r²SCAN+U (U by linear response) predicts that MnFeF₅ (manganese iron fluoride) (C2/c, No. 15) (element: Mn) has an Eg (r2SCAN+U, own U, V = 0) of 3.48 eV.